Calculated properties

YZn3 (Pnma)
functional: r2SCAN
D(E_F): 0.42 per eV per atom